With r2SCAN, we obtain for Y3Mg3PdAg2 in P-62m, hexagonal a formation energy from the elements of -0.4 eV/atom.